Calculated properties

GaAg2Au2 (P4/mbm, No. 127), -2% uniaxial strain along [110] by DFT-PBEsol (remark: doubtful) -> strain energy 2.577 meV/atom
ordered Ga0.25Al0.75P0.5Sb0.5 (R3m, No. 160) by DFT (r2SCAN) (remark: doubtful: the gap is so narrow that the bands may be crossed or inverted) -> calculated band gap Eg 0.14 eV
FeBO3 (iron borate) (Pnma, No. 62) by r2SCAN+U -> net magnetization 0.00 μB per atom
Cu2O (Pn-3m), C on O's site, in the growth that favours it most by r2SCAN with HSE06 band edges -> defect formation energy ΔHD,q (q = -2, EF = EV) 7.66 eV
Hf9Mo4B (P63/mmc) by DFT (r2SCAN) -> DOS(EF) (with SOC) 0.58 per eV per atom
InFe2Y6 (Immm, No. 71) by DFT (r2SCAN) -> calculated band gap Eg 0.00 eV
AlPS4 (aluminum thiophosphate) (P222, No. 16) by DFT (r2SCAN) -> Kurtz–Perry effective second-harmonic generation coefficient dKP 0.62 pm/V, largest nonlinear optical coefficient d with fundamental and second harmonic polarised in the same direction 0.84 pm/V, Miller coefficient 0.028 pm/V
cubic antiperovskite BiSr3N, (110) face, half a layer of Sr termination above SrBiN, from the bulk band edges by r2SCAN+rVV10 (remark: The ionisation energy lies outside the usual range, so it may be wrong) -> VBM depth below vacuum 1.69 eV
ReMg4N5 (I4, No. 79) by r2SCAN shifted to the HSE06 gap -> static index of refraction (electronic only) 2.90, high-frequency dielectric constant ε∞ 8.43, real part of the complex refractive index at 589 nm 3.45, long-wavelength Δn 0.455, double refraction for 589 nm light 0.908, optical absorption edge at 1 μm⁻¹ (direct transitions only) 2.34 eV
ordered MoSe1.5S0.5 (P3m1, No. 156), F(S) defect by r2SCAN+rVV10 with HSE06 band edges -> unpaired electron count at charge +1 0.00, unpaired electron count at charge 0 1
Nb3Fe (P21/m) by DFT (r2SCAN) -> magnetic moment on the iron atom 0.85 Bohr magnetons
SnAuYb (Imm2, No. 44) by DFT (r2SCAN) -> worst-axis resistivity scaling figure of merit ρ0 × λ 52.7 ×10⁻¹⁶ Ω m²
Bi2Sr3BaO (I4mm, No. 107), at 300 K by r2SCAN+rVV10 -> a-axis lattice thermal conductivity 3.2 W m⁻¹ K⁻¹, κ_lat (b axis) 3.2 W m⁻¹ K⁻¹, c-axis phonon thermal conductivity kph 1.2 W m⁻¹ K⁻¹
Li2Ce2O2TeSe (P4mm) by DFT (r2SCAN) -> size of the spin moment per cerium atom with spin-orbit interaction included 0.92 Bohr magnetons, total spin magnetic moment with spin-orbit coupling 1.98 μB per formula unit
Co2SbAsS2 (P21, No. 4), +1% uniaxial strain along [001] by MS1 -> calculated min. direct gap 1.226 eV
Zr6CoGa2 (P-62m) by DFT (r2SCAN) -> root-mean-square displacement of Zr along one axis at 0 K 0.039 Å, root-mean-square displacement of Co along one axis at 0 K 0.045 Å, root-mean-square displacement of Ga along one axis at 0 K 0.044 Å
Au3KCs2As2 (R-3m, No. 166) by hybrid DFT (HSE06) -> calculated band gap Eg 1.77 eV
LaWN3 (R3m) by DFT (r2SCAN) -> cohesive energy including spin-orbit coupling 6.36 eV per atom
V4C2PS (P-6m2, No. 187), N(C) defect, 1 in 8 by DFT (LDA) (remark: doubtful: it includes the strain energy of another functional's geometry) -> substitutional energy -1.58 eV
Ga2Fe5Si (I4/mmm, No. 139), +1.5% biaxial strain in the (001) plane, other dimensions held by SevenNet-0 (machine-learned potential) -> strain energy 5.751 meV/atom, mean in-plane stress (negative in compression) 5.039 GPa
TlSe-type In0.5Ga0.5Se (I4/mcm, No. 140) by r2SCAN+rVV10 -> reflectivity at 450 nm 34 %, reflectivity at 550 nm 32 %, reflectivity at 633 nm 29 %, reflectivity at 650 nm 29 %
Nb5B6 (Cmmm, No. 65), -1.6% biaxial strain in the (100) plane by DFT (r2SCAN) -> unit cell dimension a 3.182 Å, unit-cell edge length b 22.43 Å, lattice parameter c 3.251 Å, crystallographic density Dx 7.579 g/cc, mean nearest-neighbor separation 2.087 Å, minimum distance from B to its nearest neighbors 1.777 Å
hexagonal GaInO3 by DFT (r2SCAN) -> elastic shear modulus 83.0 GPa, modulus of elasticity in tension 218 GPa, Poisson's ratio σ 0.32, crystallographic density Dx 6.71 g/cc, bulk modulus B 198 GPa, Ranganathan–Ostoja-Starzewski anisotropy index 0.16
rutile hafnium oxide (P42/mnm, No. 136), (001) face, 8.0 Å film by MACE-MPA-0+D3(BJ) (machine-learned potential) -> surface energy γ 2.36 J/m²